Compound & Symmetry & Theory & Unit-cell volume [Å³] & Number of atoms in the cell \\
\hline
hcp Ag & P63/mmc & SevenNet-l3i5 (machine-learned potential) & 36.11 & 2 \\